Y4C3Br4 (P2/m, no. 10) was studied in r²SCAN+D4, where its unit cell volume (11 atoms) equals 253.2 Å³ and its volume per atom equals 23.02 Å³. Within rev-vdW-DF2, SbBN2 (P-6m2) is found to have a unit-cell volume of 62.66 Å³ and a number of formula units Z of 1. Within MACE-MPA-0 (machine-learned potential), SnGe2O6 (C2, no. 5) is found to have a volume of the conventional unit cell of 282.9 Å³ and a number of formula units Z of 2. Within r²SCAN+D3(BJ), PtNb2S4Se2 (C2/m, no. 12) is found to have a cell volume of 362.6 Å³ and a number of atoms in the cell of 18. Rb5TlCl2Br4 (Cm, no. 8) was studied in PET-OMat-S (machine-learned potential), where its volume of the unit cell (Z = 2) equals 974.8 Å³ and its volume per atom equals 40.62 Å³. rocksalt AlAs (Fm-3m, no. 225) was studied in GFN1-xTB (tight binding), where its cell volume V (Z = 4) equals 132.2 Å³ and its volume per atom equals 16.53 Å³. Within r²SCAN+rVV10, NaZr2S4 (R-3m, no. 166) is found to have a cell volume (hexagonal axes) of 438.7 Å³ and a number of atoms in the cell of 21. Within r²SCAN, In4GaAs5 (Imm2) is found to have a volume of the unit cell of 545.5 Å³ and a number of atoms in the cell of 20. Within GGA-PBEsol, CSi2 (Imma, no. 74) is found to have a unit cell volume (Z = 4) of 167.6 Å³. Within AM05, Ca2SeSO2 (R3m, no. 160) is found to have a unit cell volume (hexagonal axes) of 340.6 Å³, a number of atoms in the cell of 18 and a volume per atom of 18.92 Å³. Zr2AsSe (P4/mmm, no. 123) was studied in r²SCAN, where its unit-cell volume (4 atoms) equals 81.64 Å³. Within MACE-MPA-0 (machine-learned potential), Sr2RuAlO6 (Fm-3m, no. 225) (remark: not the ground state) is found to have a conventional cell volume (40 atoms) of 471.4 Å³ and a volume per atom of 11.79 Å³. ScPbS2 (P4/mmm, no. 123) was studied in GGA-PBEsol, where its cell volume equals 86.49 Å³ and its number of atoms in the cell equals 4. Within r²SCAN+rVV10, Ba2IrPtGa2 (P21/m, no. 11) is found to have a unit cell volume (12 atoms) of 298.9 Å³. ZrMoC (P31m, no. 157) was studied in r²SCAN, where its cell volume equals 129.2 Å³ and its number of atoms in the cell equals 9. ordered Sn0.2Si0.8C (Imm2, no. 44) was studied in HISS, where its cell volume V (20 atoms) equals 221.3 Å³.